r2SCAN run on monoclinic Ca2ScSbO6 in P21/c finished: electrons per atom (filled shells, Sc 3d) = 1.2, band centre from the valence band top (filled shells, Sc 3d) = -2.24 eV, electrons per atom (filled shells, Sb 5s) = 0.6, band centre from the valence band top (filled shells, Sb 5s) = -7.15 eV, electrons per atom (filled shells, Sb 5p) = 1.1, band centre from the valence band top (filled shells, Sb 5p) = -3.99 eV
PET-OMAD-S+D3(BJ) (machine-learned potential) run on Ga7As5Sb2 in R3m finished: lowest optical phonon at the zone centre (negative if imaginary) = 28.87 cm⁻¹
r2SCAN run on orthorhombic Ca3ZnO4 (calcium zinc oxide) in Pmn21 (remark: signs depend on the cell's orientation) finished: second-harmonic coefficient (d33) = 3.15 pm/V, second-harmonic coefficient (d32) = 0.08 pm/V, second-harmonic coefficient (d31) = 0.04 pm/V
r2SCAN run on tetragonal CoNi2ZnN (cobalt nickel zinc nitride) in P4/mmm finished: field gradient Vzz (Co) = 2.23 ×10²¹ V/m², field gradient's asymmetry (Co) = 0.00, quadrupole coupling size (Co) = 22.6 MHz, highest NQR line (Co) = 4.85 MHz, field gradient Vzz (Ni) = -4.44 ×10²¹ V/m², field gradient's asymmetry (Ni) = 0.86
HSE06 run on cubic Co4B6O13 in I-43m finished: largest atomic moment = 2.53 μB, magnetisation = 0.00 T, lead of parallel spins over the best other order = -13.3 meV per magnetic atom
r2SCAN run on monoclinic Co3Ni intermetallic in C2/m finished: elastic constant (C46) = 45.8 GPa
r2SCAN+rVV10 with HSE06 band edges run on RbNaS in P4/nmm, P on S's site, in the growth that favours it most finished: formation energy with Fermi level at valence band top (charge +2) = 0.24 eV, formation energy with Fermi level at valence band top (charge +1) = 0.28 eV, formation energy with Fermi level at valence band top (charge 0) = 0.91 eV, formation energy with Fermi level at valence band top (charge -1) = 2.94 eV
r2SCAN with spin–orbit coupling run on beta-RuP4 in P-1, electrons (remark: The undoped crystal's own electrons and holes change the coefficient by 10 μV/K or more up to 10¹⁸ per cm³ at 900 K, and the second set's often at heavier doping and lower temperature too. Those values hang on the gap, and on giving electrons and holes the same relaxation time. r2SCAN usually makes a gap too narrow. HSE06 gives these bands a gap of 1.92 eV) finished: highest power factor over relaxation time (with a coefficient of at least 100 microvolt per K, 300 K) = 14 ×10¹⁰ W/(m K² s)
HSE06 run on diamond-cubic Ge in Fd-3m, Si on Ge's site next to Sn on Ge's site finished: binding energy (positive if they attract) (Fermi level at the valence band's top) = -0.01 eV, binding energy (positive if they attract) (Fermi level at mid-gap) = -0.01 eV, binding energy (positive if they attract) (Fermi level at the conduction band's bottom) = -0.01 eV, binding energy (positive if they attract) (between neutral defects) = -0.01 eV
r2SCAN run on ZnAl2S4 in I-4 finished: mean Bader basin volume (Zn) = 13.2 Å³, mean Bader basin volume (Al) = 5.2 Å³, mean Bader basin volume (S) = 30.6 Å³
r2SCAN run on rhombohedral Co3Zn2 intermetallic in R-3m finished: mean interband ε2 from 800 to 2500 nm = 49
TM run on hexagonal NbRh3 intermetallic in P63/mmc (remark: doubtful: it includes the strain energy of another functional's geometry) finished: formation energy = -0.54 eV/atom
PBEsol run on tetragonal Cu2HgTiSe4 (copper mercury titanium selenide) in I-42m finished: lowest optical phonon at the zone centre (negative if imaginary) = 33.45 cm⁻¹
r2SCAN run on tetragonal Zn2PI in I-42d finished: relative energy of the α-NaFeO2-type form = 287 meV per atom
PBEsol run on ellisite (Tl3AsS3) in R3m finished: lowest optical phonon at the zone centre (negative if imaginary) = 24.75 cm⁻¹
PBEsol run on orthorhombic Hf2ZrTaN4 (hafnium zirconium tantalum nitride) in Pmm2 finished: bulk modulus = 294 GPa
r2SCAN run on PdH in Fm-3m, (100) surface, ending in PdH over PdH finished: work function = 4.80 eV
r2SCAN+rVV10 run on Al4CO4 (110)/BaAl2O4 (0001) stack finished: work of separation = 2.17 J/m², shortest distance across = 1.79 Å, interface dipole = 0.688 eV
HSE06 run on SnGeS4 in C2/m finished: computed least direct gap = 2.00 eV, computed band gap with spin-orbit coupling = 1.79 eV, computed least direct gap with spin-orbit coupling = 1.99 eV
r2SCAN shifted to the HSE06 gap run on rhombohedral BiSc(BO3)2 in R-3 finished: refractive index at long wavelengths = 1.98, electronic permittivity = 3.93, refractive index at 589 nm = 2.03, birefringence at long wavelengths = 0.072, birefringence at 589 nm = 0.077, Abbe number = 32
r2SCAN run on orthorhombic CaLaPtSi3 (calcium lanthanum platinum silicide) in Fmmm finished: volume = 21.4 Å³/atom
HSE06 run on tetragonal HfMn2Cu3 intermetallic in P4/mmm finished: magnetic moment = 0.08 μB/atom
HSE06 run on hexagonal boron nitride, boron–nitrogen divacancy (remark: the host may rearrange around v_B–v_N(+2); shallow levels aren't counted) finished: highest stable charge = 2 e
r2SCAN+U run on Sr2YMoO6 in C2/m finished: nearest neighbours (Mo–O) = 1.91 Å, nearest neighbours (Y–O) = 2.22 Å, nearest neighbours (Sr–O) = 2.54 Å
PBEsol run on orthorhombic Mn5Ga intermetallic in Cmmm finished: formation energy = -0.07 eV/atom
r2SCAN+rVV10 run on tetragonal K2HgTe2 (potassium mercury telluride) in I-42d, (110) surface plane finished: surface energy = 0.26 J/m2
HSE06 run on Na3V(SO4)3 in P-1 finished: computed least direct gap = 2.97 eV
HSE06 run on orthorhombic MgHg2Zn2Te5 (magnesium mercury zinc telluride) in C222 finished: volume = 32.4 Å³/atom
HSE06 run on rhombohedral CdAlBiTe (cadmium aluminum bismuth telluride) in R3m finished: computed least direct gap = 0.58 eV, density = 5.90 g/cm³, energy above competing phases = 4 meV/atom
r2SCAN with HSE06 band edges run on orthorhombic W2O3(PO4)2 in Pnma, tantalum-on-tungsten substitution, on the 4c site with fractional coordinates (0.2, 0.25, 0.6) finished: unpaired electrons (charge +2) = 1, unpaired electrons (charge +1) = 0.00, unpaired electrons (charge 0) = 1, unpaired electrons (charge -1) = 0.00
HSE06 with spin–orbit coupling run on tetragonal Ag(XeF2)2(PF6) in I4/mcm, conduction electrons finished: highest power factor over relaxation time (300 K) = 8.0 ×10¹⁰ W/(m K² s), highest power factor over relaxation time (600 K) = 21 ×10¹⁰ W/(m K² s), highest power factor over relaxation time (900 K) = 29 ×10¹⁰ W/(m K² s)
PBEsol run on trigonal Sr4B2O6BrCl in P3m1 finished: elastic Debye temperature = 344.7 K